Computed values

Task: estimate the r2SCAN+U result for KFeP₂O₇ [P2₁/c].
Answer: gap slope with pressure 30.6 meV/GPa, calculated gap slope with log volume -1.68 eV, calculated least direct gap slope with log volume -1.52 eV, log moment slope with log volume 0.00 and hydrostatic bulk modulus 55.0 GPa